Simulation summary

Formula	Space group	System	Method	Change of the net moment by a vacancy [μB]
ordered Mg0.75Cd0.25Te	#121	neutral vacancy on the Cd sublattice	r2SCAN+rVV10	2
Be49C17N10	#8	neutral vacancy on the N sublattice	DFT-r2SCAN	0.00
NaTaN2	R-3m	neutral N vacancy	DFT-r2SCAN	0.00
HgCd2Te3	#156	neutral vacancy on the Cd sublattice	r2SCAN+rVV10	0.00